{"compound": "Bi₅Fe₁₀Mn₄Si₄", "space_group": "Cmmm", "method": "r2SCAN", "conventional cell volume [Å³]": 741.5, "number of formula units Z": 2}